C10H6Ga2F4N4 (space group C2/m), +3% uniaxial strain along [001], other dimensions held by HSE06+BSE => exciton binding energy (lowest direct state) 1.548 eV, first bright exciton energy EX 3.584 eV, n(589 nm) with excitonic effects 1.825
SiSO (space group I2₁2₁2₁) by HSE06+BSE => exciton binding energy (lowest direct state) 0.686 eV, n(589 nm) with excitonic effects 2.039
KrH2 (space group P42/mnm) by G0W0+BSE => exciton binding energy (lowest direct state) 3.205 eV, first bright exciton energy EX 10.15 eV, n(589 nm) with excitonic effects 1.301
SrCaSc₄O₈ (space group F4̄3m), under biaxial strain of +2.25% in the (110) plane, other dimensions fixed by HSE06+BSE => exciton binding energy (lowest direct state) 0.756 eV, first bright exciton energy EX 4.954 eV, n(589 nm) with excitonic effects 2.041
C₅H₁₀N₂O₂ (space group C2/c) by HSE06+BSE => exciton binding energy (lowest direct state) 1.423 eV, first bright exciton energy EX 5.484 eV, n(589 nm) with excitonic effects 1.648
Sr₂Zr₃O₈ (space group C2/m) by HSE06+BSE => exciton binding energy (lowest direct state) 0.939 eV, first bright exciton energy EX 4.863 eV, n(589 nm) with excitonic effects 2.034
Sr₃PbHf₂O₉ (space group P3̄m1) by HSE06+BSE => exciton binding energy (lowest direct state) 0.977 eV, first bright exciton energy EX 4.439 eV, energy at which optical absorption first reaches 10 per micrometre 4.353 eV, power reflection coefficient at 589 nm 12.44 %, real refractive index (589 nm) 2.090
CsKZrF₆ (space group P312), -3% isotropic strain within the (101̄0) plane by HSE06+BSE => exciton binding energy (lowest direct state) 3.792 eV, first bright exciton energy EX 6.104 eV, n(589 nm) with excitonic effects 1.503
TiSiO4 (space group Pnc2) by HSE06+BSE => exciton binding energy (lowest direct state) 0.795 eV, first bright exciton energy EX 3.730 eV, n(589 nm) with excitonic effects 2.300
C₄H₆Te₂ (space group Fdd2) by HSE06+BSE => exciton binding energy (lowest direct state) 1.280 eV, first bright exciton energy EX 2.756 eV
CsYLuF7 (space group Amm2), on the lattice of CsLuScF7 by HSE06+BSE (remark: doubtful) => exciton binding energy (lowest direct state) 3.769 eV, first bright exciton energy EX 5.716 eV, n(589 nm) with excitonic effects 1.591
LaScWO6 (space group P312) by G0W0+BSE (remark: doubtful) => exciton binding energy (lowest direct state) 0.971 eV, first bright exciton energy EX 4.493 eV, n(589 nm) with excitonic effects 2.201